formula & space group & method & result \\
\hline
Cs2DyErSe4 & P-3m1 & r²SCAN+rVV10 & density of states effective mass for electrons 1.1 m_0; effective density of states in the conduction band at 300 K 3e+19 cm⁻³; energy difference between the first and second conduction bands 0.30 eV; effective hole mass 0.90 m_0; hole DOS effective mass 3.1 m_0; effective density of states in the valence band at 300 K 1.4e+20 cm⁻³ \\
C$_{15}$H$_{19}$N & #2 & r²SCAN+rVV10 & density of states effective mass for electrons 8.5 m_0; effective density of states in the conduction band at 300 K 6.2e+20 cm⁻³; energy difference between the first and second conduction bands 0.00 eV; effective hole mass 6.3 m_0; hole DOS effective mass 8.6 m_0; effective density of states in the valence band at 300 K 6.3e+20 cm⁻³ \\
Sr2CrSnO6 & C2/m & r²SCAN+U & density of states effective mass for electrons 1.8 m_0; effective density of states in the conduction band at 300 K 5.8e+19 cm⁻³; ΔE to next CB (same spin) 1.71 eV; absolute energy difference between the majority- and minority-spin conduction band edges 1.60 eV; effective hole mass 2.9 m_0; hole DOS effective mass 1.8 m_0 \\
SrCa$_{2}$PbSe$_{4}$ & #10 & r²SCAN+rVV10 & density of states effective mass for electrons 0.76 m_0; effective density of states in the conduction band at 300 K 1.7e+19 cm⁻³; energy difference between the first and second conduction bands 0.04 eV; effective hole mass 0.89 m_0; hole DOS effective mass 1.2 m_0; effective density of states in the valence band at 300 K 3.5e+19 cm⁻³ \\
Be$_{2}$V$_{2}$O$_{7}$ & #15 & r²SCAN & density of states effective mass for electrons 11 m_0; effective density of states in the conduction band at 300 K 8.8e+20 cm⁻³; energy difference between the first and second conduction bands 0.00 eV; effective hole mass 3.2 m_0; hole DOS effective mass 5.4 m_0; effective density of states in the valence band at 300 K 3.2e+20 cm⁻³ \\
V2O4(SO4) & Pnma & r²SCAN+rVV10 & density of states effective mass for electrons 2.8 m_0; effective density of states in the conduction band at 300 K 1.2e+20 cm⁻³; energy difference between the first and second conduction bands 0.00 eV; effective hole mass 5.2 m_0; hole DOS effective mass 4.7 m_0; effective density of states in the valence band at 300 K 2.6e+20 cm⁻³ \\